crystal & space group & theory & permittivity at 633 nm (ε1) & permittivity at 633 nm (ε2) \\
\hline
Ba3Ag2Zn2P4 & P-3m1 & r2SCAN+rVV10 & 17 & 6.7 \\